triclinic BaSrPbMn₂Al₉O₂₀ in P1, triclinic | r2SCAN+U | Ba 5p orbital occupancy per atom 5.9 | occupied Ba 5p band center relative to the valence band maximum -11.27 eV | Pb 6s orbital occupancy per atom 1.8 | occupied Pb 6s band center relative to the valence band maximum -5.72 eV | Pb 6p orbital occupancy per atom 0.9 | occupied Pb 6p band center relative to the valence band maximum -3.43 eV
monoclinic AgInGa₄Te₈ in C2, monoclinic | r2SCAN+rVV10 and r2SCAN | elastic stiffness constant C11 58.9 GPa | elastic stiffness constant C12 28.2 GPa | elastic stiffness constant C13 12.3 GPa | elastic stiffness constant C22 50.0 GPa | elastic stiffness constant C23 27.8 GPa | elastic stiffness constant C33 58.6 GPa